When the 119Sn Mössbauer spectrum of Na2PbSnF6 [R3] is calculated with r2SCAN, the isomer shift against CaSnO3 or SnO2 (Sn) is 3.56 mm/s, the quadrupole splitting (Sn) is 1.86 mm/s, the field gradient Vzz (Sn) is -22.4 ×10²¹ V/m² and the field gradient's asymmetry (Sn) is 0.00.
When the interface between Pt(001) and brookite-structured TiO2(110) is calculated with r2SCAN+rVV10 (remark: this method failed a lab check: a work of adhesion's change between two substrates), the work of separation is 1.07 J/m², the work of adhesion (at most twice the metal's surface energy) is 1.07 J/m² and the contact angle is 125 degrees.
When C8H12N2S4 [P21/c] is calculated with r2SCAN+rVV10, the field gradient Vzz (N) is -6.72 ×10²¹ V/m², the field gradient's asymmetry (N) is 0.44, the quadrupole coupling size (N) is 3.32 MHz and the highest NQR line (N) is 2.85 MHz.
When Na6BeS4 [P63mc] is calculated with r2SCAN shifted to the HSE06 gap, the refractive index at long wavelengths is 1.92, the electronic permittivity is 3.67, the refractive index at 589 nm is 1.98, the birefringence at long wavelengths is 0.012, the birefringence at 589 nm is 0.015 and the Abbe number is 18.
When Sr2AgHg [Amm2] is calculated with r2SCAN, the interband ε2 (0.5 eV) is 72, the interband ε2 (0.75 eV) is 54, the interband ε2 (1 eV) is 33, the interband ε2 (1.25 eV) is 19, the interband ε2 (1.5 eV) is 13 and the interband ε2 (2 eV) is 6.8.
We ran r2SCAN on Li3AuHg2In3 [P-62m] and found that its absorption of a small sphere in water (400 to 700 nm) is 12 μm²/μm³ and its absorption of a small sphere in water (700 to 1350 nm) is 4.2 μm²/μm³.
When VSiTe [P4/nmm] is calculated with r2SCAN+rVV10, the net spin moment (with spin-orbit coupling) is 0.17 μB per formula unit.
We ran HSE06 on SrCaSn [Pnma] and found that its theoretical least direct gap is 0.65 eV.
When Hf2NiCu3Al2 [P3m1] is calculated with r2SCAN, the energy of formation is -0.4 eV per atom.
We ran r2SCAN on inverse spinel Zn2SnO4 [Imma] and found that its lowest optical phonon at the zone centre (negative if imaginary) is 77.02 cm⁻¹, its mean lattice thermal conductivity at 300 K is 13.10 W/(m K) and its mean lattice thermal conductivity at 300 K with a single isotope of each element is 13.36 W/(m K).
When perovskite YScO3 (calculated at 300 K) is calculated with r2SCAN, the cubic forces at classical thermal displacements percent of harmonic is 14, the four phonon percent of heat carrying phonons scattering is 14 and the tunnelling percent of conductivity is 16.
When Fe on Sc's site in Sc2Te3 [Fddd] (site 16g at 0.12 0.12 0.04) is calculated with r2SCAN+rVV10 with HSE06 band edges, the transition level above valence band (0/-1) is 0.17 eV and the transition level below conduction band (0/-1) is 0.43 eV.
When Ti4AlC2O [P-6m2] is calculated with HISS, the lowest optical phonon at the zone centre (negative if imaginary) is 109.6 cm⁻¹.
We ran r2SCAN on Cs3P6N11 [P4132] (calculated at 300 K) and found that its frequency below which heat is carried in 100 nm grains (50%) is 172 cm-1 and its frequency below which heat is carried in 100 nm grains (90%) is 513 cm-1.
We ran r2SCAN shifted to the HSE06 gap on Mg3MnN3 [Cmcm] and found that its theoretical onset above band gap is 0.01 eV, its onset of direct absorption at 10 per μm is 1.69 eV, its direct absorption at 589 nm is 20 per μm and its efficiency of an ideal solar cell 0.5 μm thick by direct absorption is 29.2 %.
We ran r2SCAN+U on MnAl6Si4O19 [P21/m] and found that its nearest neighbours (Si–O) is 1.59 Å, its nearest neighbours (Al–O) is 1.70 Å and its nearest neighbours (Mn–O) is 1.79 Å.